Calculations on Ru<sub>2</sub>O<sub>5</sub> (P4<sub>2</sub>/mnm) with HSE06 yield a calculated bandgap of 1.30 eV.

Calculations on LiSrTeBr (R-3m) with r2SCAN+rVV10 yield a minimum lithium–tellurium bond distance d<sub>min</sub> of 2.80 Å and a minimum strontium–bromine bond distance d<sub>min</sub> of 3.05 Å.